Al3B2N4Sb (No. 160); DFT-r2SCAN; lowest Γ-point phonon frequency excluding acoustic modes (imaginary reported as negative): 35.10 cm⁻¹